We ran r2SCAN+U on monoclinic FeSnF4 in C2/c, monoclinic and found that its magnitude of ms(Fe) with SOC is 3.43 Bohr magnetons.

When trigonal BiNiPuO6 in P-31c, trigonal is calculated with r2SCAN+U, the volume is 13.6 Å^3/atom.

When cubic ordered Na1.5Li1.5InF6 in Ia-3d, cubic (absolute temperature 300 K) is calculated with r2SCAN, the phonon frequency at 50% of cumulative κ_lat (grain size 100 nm) is 44 cm-1 and the phonon frequency at 90% of cumulative κ_lat (grain size 100 nm) is 410 cm-1.

When Mg_Al in tetragonal AgHg2AlS4 in I-42m, tetragonal is calculated with r2SCAN with HSE06 band edges, the (-/+) charge transition level above the VBM is 0.28 eV and the (-/+) charge transition level below the CBM is 1.29 eV.

When tetragonal Cu2CdSiS4 in I-42m, tetragonal is calculated with r2SCAN, the electron DOS mass mde is 0.22 m_0, the NC (300 K) is 2.6e+18 per cm³, the E_CB2 − E_CB1 is 0.78 eV, the mh* is 1.2 m_0, the mdh* is 2.2 m_0 and the hole effective density of states (Nv) at 300 K is 8.2e+19 per cm³.

When rhombohedral RbSmO2(10-14) grown on pyrochlore-type La2Zr2O7(110) is calculated with r2SCAN+rVV10, the separation work is 1.06 J/m², the shortest interatomic distance across the interface is 2.02 Å and the interfacial dipole shift is -0.899 eV.

When triclinic KPu(SO4)2 in P-1, triclinic is calculated with HSE06, the calculated minimum direct band gap is 3.58 eV.

When monoclinic Ba3Mn2TaO9 in C2/m, monoclinic is calculated with r2SCAN+U shifted to the HSE06 gap, the energy at which direct absorption first reaches 10 per micrometre is 1.88 eV and the photovoltaic efficiency limit of a 0.5 μm film from direct optical transitions is 26.8 %.

We ran r2SCAN+rVV10 on monoclinic C7H7IO2 in P2_1, monoclinic and found that its ΔEf is -0.20 eV per atom.

We ran r2SCAN on rhombohedral Ca8LaPt6 in R-3, rhombohedral and found that its Re εr at 633 nm wavelength is -2.9 and its imaginary part of the dielectric constant at a wavelength of 633 nm is 5.7.

When Ac2HgOsO8 in C2/m is calculated with r2SCAN, the principal EFG component Vzz at the Ac site is -28.0 ×10²¹ V/m² and the actinium electric field gradient (EFG) asymmetry parameter is 0.97.

We ran r2SCAN on cubic Yb2Si in Fm-3m, cubic (remark: the magnetic order is undecided) and found that its net magnetization is 0.07 Bohr magnetons per atom.

We ran r2SCAN+rVV10 on F-43m GaAs(100) on Pm-3m BaSnO3(100), fit 2 and found that its separation work is 1.52 J/m², its shortest interatomic distance across the interface is 1.84 Å and its interfacial dipole shift is -0.194 eV.

When monoclinic Hf2Au6Ga in C2/m, monoclinic is calculated with r2SCAN, the Re εr at 633 nm wavelength is 0.39 and the imaginary part of the dielectric constant at a wavelength of 633 nm is 22.

When tetragonal La2CeZr2W3N12 in I4_1/acd, tetragonal is calculated with a learned potential, quasi-harmonic to first order, on a structure that the potential relaxed and DFT didn't, the thermal expansion coefficient along the c axis at 300 K from a machine-learned potential is 5.7 ppm/K.

We ran r2SCAN on orthorhombic TiVS2 in Pmma, orthorhombic and found that its maximum sphere-projected spin moment is 2.18 Bohr magnetons, its average spin splitting within 1 eV below the valence band maximum is 0.063 eV, its splitting between spin-up and spin-down bands averaged over the bottom 1 eV of empty states is 0.079 eV and its total energy of the lowest non-AM ordering minus that of the lowest AM ordering is 13 meV per magnetic atom.

We ran HSE06 on Cl_O in a-Al28.57Mg14.29O57.14 (at.%) (⟨…⟩ over sites) (remark: this method failed its lab check; a learned potential made the glass; the carrier often lies away from the defect) and found that its (0/+) charge transition level above the VBM is 5.02 eV, its (0/+) charge transition level below the CBM is 0.16 eV, its (-/0) charge transition level above the VBM is 4.29 eV, its (-/0) charge transition level below the CBM is 0.88 eV, its (-/+) charge transition level above the VBM is 4.65 eV and its (-/+) charge transition level below the CBM is 0.52 eV.

When the Y_Ti–Mg_Ti pair in anatase TiO2 is calculated with HSE06 (remark: the host may rearrange around Mg_Ti–Y_Ti(0)), the (-/0) charge transition level above the VBM is 1.34 eV and the (-/0) charge transition level below the CBM is 2.31 eV.

When orthorhombic Na2Zn2TeO6 in C222_1, orthorhombic is calculated with r2SCAN, the net magnetization is 0.00 Bohr magnetons per atom.

When monoclinic Ba2CeZrS6 in P2_1/c, monoclinic is calculated with r2SCAN with spin–orbit coupling, the r2SCAN+SOC band gap is 1.18 eV.

We ran r2SCAN on monoclinic Ca2CdTeO6 in P2_1/c, monoclinic and found that its shortest Te–O distance is 1.93 Å, its shortest Cd–O distance is 2.25 Å and its shortest Ca–O distance is 2.32 Å.

When hexagonal PdAg in P-6m2, hexagonal is calculated with LDA, the volume is 15.0 Å^3/atom.

We ran r2SCAN on hexagonal Cd2Ti3O8 in P6_3mc, hexagonal and found that its ρ_calc is 5.12 g/cc, its energy above the convex hull of competing phases is 60 meV/atom and its energy of cohesion is 5.66 eV per atom.

When MgCoGe in P4/nmm is calculated with r2SCAN, the calculated band gap is 0.00 eV.